According to r²SCAN shifted to the HSE06 gap, Tl2Mn2VSe4 (space group C2/m) has a b-axis refractive index at 589 nm of 3.10, a 589 nm refractive index for polarization 10° off the c-axis of 3.13 and a refractive index at 589 nm for light polarized at 27° to a of 3.15.
According to r²SCAN+rVV10, tetragonal barium bismuth oxide Ba7Bi3O2 (space group I4/mmm) has a C_abs/V of a small sphere in water (400–700 nm) of 10 μm²/μm³ and a C_abs/V of a small sphere in water (700–1350 nm) of 4.6 μm²/μm³.
At the DFT (PBEsol) level, tetragonal GdYIn2Al4 intermetallic (space group P4/mmm) shows a polycrystalline transverse sound velocity of 3.077 km/s and a Θ_D (elastic) of 369.0 K.
According to DFT (PBEsol), tetragonal TiPt3 intermetallic (space group I4/mmm) has a lowest Γ-point phonon frequency excluding acoustic modes (imaginary reported as negative) of 106.3 cm^-1.
According to r²SCAN with HSE06 band edges, Cl on O's site in CaAl2O4 (space group P21/c) (site 4e at 0.49 0.66 0.56) has a transition level ε(+/-) measured from the VBM of 5.39 eV and a transition level ε(+/-) measured down from the CBM of 0.87 eV.
According to r²SCAN+U, cubic Mn3V2Si3O12 (space group Ia-3d) (remark: the magnetic order is undecided) has a total magnetic moment per atom of 0.95 μB per atom.
At the r²SCAN+rVV10 level, aluminum boron lithium silicon oxide glass (B/(Al+B+Li+Si) = 0.1, Li/(Al+B+Li+Si) = 0.07, Si/(Al+B+Li+Si) = 0.05) (remark: a learned potential made the glass) shows a mass density (ρ) of 2.919 g/cm3, an elastic modulus (E) of 131.674 GPa, an average cation CN of 4.368, an average bond length of 1.781 Å and a per-atom formation energy of -3.093 eV atom⁻¹.
According to r2SCAN meta-GGA, ScMnAl (space group Imma) has a heat of formation of -0.40 eV atom⁻¹.
According to r2SCAN meta-GGA, the (010) face of orthorhombic Nb3Mo2Ru intermetallic (space group Cmmm) (6.7 Å film) has a nearest-neighbor distance averaged over all atoms of 2.697 Å, a geometric slab thickness excluding atomic radii of 4.436 Å and a shortest interatomic distance d_min of 2.635 Å.
At the r²SCAN+rVV10 level, triclinic nickel gallium telluride NiGa2Te4 (space group P1) (at 300 K) shows a lattice thermal conductivity along the a axis within a single 100 nm grain of 1.6 W m-1 K-1, a lattice thermal conductivity along the b axis within a single 100 nm grain of 1.7 W m-1 K-1 and a single-grain lattice thermal conductivity κ_l (c axis, 100 nm grain) of 2.0 W m-1 K-1.
According to HSE06+BSE, hexagonal RbSrCO3F (space group P-6m2) has an E_b (lowest direct exciton) of 2.054 eV and a refractive index at 589 nm including excitonic effects of 1.629.
At the r2SCAN meta-GGA level, orthorhombic ScSn intermetallic (space group Cmcm) shows an average DOS within approximately ±0.2 eV of the Fermi level of 0.548 states/eV per atom and a Fermi velocity averaged over the Fermi surface of 4.534 10⁵ m/s.
At the r²SCAN with HSE06 band edges level, an Ag vacancy defect (v(Ag)) in orthorhombic barium silver silicide Ba2AgSi3 (space group Fddd) (in the growth that favours it most) shows an energy of defect formation with the Fermi level at the gap centre of 0.44 eV.
At the r²SCAN+SOC level, electrons in the conduction band of rhombohedral cesium niobium fluoride CsNbF6 (space group R-3) (remark: The electrons are so heavy that they may hop rather than move in bands, which the calculation assumes) shows a S (600 K, doping 1e+18 cm⁻³) of -865 μV/K, a S (600 K, doping 1e+19 cm⁻³) of -667 μV/K, a S (600 K, doping 1e+20 cm⁻³) of -468 μV/K and a S (600 K, doping 1e+21 cm⁻³) of -268 μV/K.
According to r²SCAN+rVV10, a rhombohedral indium sulfide In2S(10-14) slab (space group R-3m) has an E_vac − E_F of 3.77 eV.
According to r2SCAN meta-GGA, monoclinic silver aluminum gallium telluride Ag2AlGaTe4 (space group Pc) has a CBM effective mass of 0.11 m_e.